Calculated properties

neighborite (NaMgF3) by r2SCAN, with the LDA for the positron → bulk positron lifetime 155 ps